DFT results

Crystal & Space group & Theory & Maximum integrated spin magnetization within an atomic sphere [μ_B] \\
\hline
Rb3NaV2Cl9 & C2/m & r2SCAN+U+rVV10 & 2.10 \\